First-principles data

formula	symmetry	system	method	average Mössbauer isomer shift (IS) referenced to iridium metal [mm/s]
Ta2Ir2SnSi	Pm, no. 6	193Ir Mössbauer parameters	r²SCAN	1.37